DFT results

RPA@r2SCAN predicts that tetragonal N3 Sn2 Y1 in No. 139 has a ΔHf of -0.2 eV/atom.
DFT-r2SCAN gives tetragonal Ni1 Pd3 S4 in No. 84 an energy above the convex hull of 0.0 meV atom⁻¹, a crystal binding energy relative to isolated atoms of 4.08 eV/atom and a ρ of 6.28 g/cc.
r2SCAN+rVV10 predicts that a (001)-oriented orthorhombic As1 Br2 Na5 Se4 surface in No. 38 has an E_surf of 0.3 J m⁻².
DFT-r2SCAN gives tetragonal Sn1 V7 in No. 139 a ⟨q_Bader⟩(V) of 0.16 e and a ⟨q_Bader⟩(Sn) of -1.13 e.
DFT-r2SCAN gives tetragonal La1 P1 Pd2 Si1 in No. 107 a R(450 nm) of 44 %, a R(550 nm) of 43 %, a R(633 nm) of 43 % and a R(650 nm) of 44 %.
DFT-HSE06 gives EuNiOSe in P4/nmm a calculated band gap in one spin channel of 2.57 eV.
DFT-r2SCAN gives orthorhombic Fe1 Ni14 Zn1 in No. 38 a ⟨q_Bader⟩(Fe) of 0.45 e, a ⟨q_Bader⟩(Ni) of -0.05 e and a ⟨q_Bader⟩(Zn) of 0.23 e.
r2SCAN+rVV10 gives a (010)-oriented monoclinic Se4 Sn5 Te1 surface in No. 12 (terminated by Se4 Sn5 Te1 over Se4 Sn5 Te1) an outward relaxation of surface Te atoms relative to the slab center of 0.13 angstrom and an outward relaxation of surface Se atoms relative to the slab center of -0.18 angstrom.
DFT-PBEsol gives hexagonal Ga2 Zr1 in No. 191 a lowest zone-center optical phonon frequency (negative if imaginary) of 16.99 cm-1.
DFT (LDA) predicts that hexagonal Ga1 In3 Mg12 Zn2 in No. 174 has a DOS within ~0.4 eV of EF of 0.378 states/eV per atom and a mixing enthalpy with respect to P-62m Mg6ZnGa2 and P-62m Mg6ZnIn2 of 0.725 meV atom⁻¹.
DFT-r2SCAN predicts that tetragonal Ga2 Nb2 Sc1 in No. 127 has an atomic volume of 18 Å^3/atom.
DFT-r2SCAN predicts that tetragonal In5 La1 Ru1 in No. 123 has a shear modulus of 43.3 GPa, an elastic modulus of 109 GPa, a Poisson's ratio σ of 0.25, a ρ of 7.96 g/cc, a bulk modulus −V(∂P/∂V) of 73.6 GPa and an elastic anisotropy (universal index) of 0.04.